First-principles data

Task: estimate the r2SCAN result for orthorhombic YIrGe2 [Immm].
Answer: net magnetic moment 0.00 μB per formula unit

Q: What does r2SCAN give for tetragonal GeSi3O8 [P-4]?
A: The net magnetic moment is 0.00 μB per formula unit.